Simulation summary

We ran DFT (PBEsol) on Cu3TaSe3Te (space group R3m) and found that its unit-cell volume (hexagonal axes, Z = 3) is 544.6 Å³ and its volume per atom is 22.69 Å³. We ran PET-MAD-S 1.6 (machine-learned potential) on Sc6Sn2As (space group P-62m) and found that its unit-cell volume is 200.5 Å³, its number of atoms in the cell is 9 and its volume per atom is 22.28 Å³. We ran EAM (force field) on AlCu₂Pt (space group P2/m) (remark: doubtful: it relaxed to a cell whose proportions differ from the given one's by over 8%) and found that its unit-cell volume (Z = 1) is 52.38 Å³. When YKS₂ (space group R3̄m) is calculated with rVV10, the unit-cell volume (hexagonal axes, Z = 3) is 311.1 Å³ and the volume per atom is 25.93 Å³. When Ge₃Hf₃N₈ (space group Pm) is calculated with WC, the unit-cell volume (Z = 1) is 200.8 Å³. When MnPdF6 (space group R-3) is calculated with r2SCAN+U, the unit-cell volume (hexagonal axes, Z = 3) is 297.1 Å³. When Cu₂CdBaP₂ (space group P3̄m1) is calculated with DFT (PBEsol), the unit-cell volume is 112.0 Å³ and the number of atoms in the cell is 6. When tellurium dioxide (space group P3₁21) is calculated with r2SCAN meta-GGA, the unit-cell volume is 141.9 Å³, the number of atoms in the cell is 9 and the volume per atom is 15.77 Å³.